Computed values

At the r²SCAN+rVV10 level, a (102) slab of orthorhombic Mn2BaTe2S (space group No. 59) shows a surface energy γ of 0.6 J m⁻².
According to r²SCAN, the (10-10) surface of LaNiAl4Ge2 (space group R-3m) (4.7 Å film) has a surface energy γ of 1.3 J m⁻².
At the r²SCAN level, monoclinic PbLi2O3 (space group No. 15) shows an effective mass of conduction electrons along a direction inclined 4° to the reciprocal lattice vector a* of 0.41 m_0 and an effective electron mass m*_e (⊥ to that direction) of 0.42 m_0.
At the r²SCAN level, monoclinic OsFeO4 (space group No. 12) shows a net spin moment of 0.0 Bohr magnetons per atom.